Computed values

When RhSbS4 (C2/m) is calculated with r²SCAN+rVV10, the vib. free energy (50 K) is 45 meV per atom, the vib. free energy (100 K) is 43 meV per atom, the vib. free energy (200 K) is 30 meV per atom, the vib. free energy (298 K) is 9 meV per atom, the vib. free energy (600 K) is -98 meV per atom and the vib. free energy (1000 K) is -298 meV per atom.
When the 189Os Mössbauer spectrum of NaOsO3 (R3) is calculated with r²SCAN, the mean IS (rel. to Ir-189 source) is -2.66 mm/s.
We ran r²SCAN+rVV10 on amorphous B37H32N31 at 2.618 g/cm³ (remark: a learned potential made the glass; the glass is under strong stress) and found that its ⟨Z*⟩ of B is 1.59 e, its ⟨Z*⟩ of H is 0.07 e and its ⟨Z*⟩ of N is -1.95 e.
We ran r²SCAN+rVV10 on Sb(BF4)F4 (Cmcm) and found that its ΔH_f is -2.63 eV per atom.
When C7H10O5 (P1) is calculated with r²SCAN+rVV10, the specific heat at constant volume at 298 K is 1.03 J/g·K.
We ran r²SCAN on Fe3AuO (Cmcm) (remark: metallic, and in good metals electrons carry most of the heat) and found that its B/G ratio is 2.82, its longitudinal speed of sound is 4.83 km/s, its transverse elastic wave velocity v_t is 2.37 km/s, its Debye velocity is 2.66 km/s, its Debye temperature T_D is 342 K and its κ_ph,min is 0.99 W m⁻¹ K⁻¹.
When the MgTi5O10 (101) surface (P2_1/m) (top layer 4 O, then MgTiO2) is calculated with r²SCAN, the surface energy γ is 0.89 J m⁻².
We ran r²SCAN on ZnGaAlF6 (P312) and found that its powder d_eff is 0.16 pm/V, its max. d_SHG (all polarizations parallel) is 0.23 pm/V and its Miller coefficient is 0.061 pm/V.
When K2DyBiSe4 (P2/m) is calculated with r²SCAN+rVV10, the volume per atom is 29.2 Å^3/atom.
When Tb2FeC4 (Ibam) is calculated with r²SCAN, the α_a (300 K) is 1.8 ×10⁻⁶ K⁻¹, the coefficient of linear thermal expansion (CLTE) parallel to b at room temperature is 12.4 ×10⁻⁶ K⁻¹ and the linear thermal expansion coefficient along the c axis at room temperature is 7.5 ×10⁻⁶ K⁻¹.
When NiCu8Zn3 (Pm) is calculated with r²SCAN, the average QTAIM charge of Ni is -0.18 e, the average QTAIM charge of Cu is -0.04 e and the average QTAIM charge of Zn is 0.18 e.
We ran r²SCAN+rVV10 on indium(I) iodide (111) deposited on silicon(111) and found that its minimum atom–atom distance between film and substrate is 2.54 angstrom.